Crystal & Symmetry & System & Method & Result \\
\hline
NiTiP2O8 & R3 & - & r2SCAN+U & elastic modulus c15 -1.2 GPa \\
junction between Ge1−xSnx (x = 0.03125) and In0.4375Al0.5625As0.375P0.625, strained to Ge (110) & - & - & HSE06 + SOC & valence-band offset (Ge0.96875Sn0.03125 minus In0.4375Al0.5625As0.375P0.625) 1.149 eV; calculated band gap of Ge0.96875Sn0.03125 0.579 eV; calculated band gap of In0.4375Al0.5625As0.375P0.625 1.868 eV \\
monoclinic gallium(III) selenide(010) surface & - & half a plane of Ga2Se2 termination above GaSe & r2SCAN & mean of the two principal surface stresses (tension positive) 0.0 N/m \\
Cs2Ce2MgSe6 & C2/m & - & r2SCAN+rVV10 & average Bader charge of Cs 0.80 e; average Bader charge of Ce 1.86 e; average Bader charge of Mg 1.69 e; average Bader charge of Se -1.17 e \\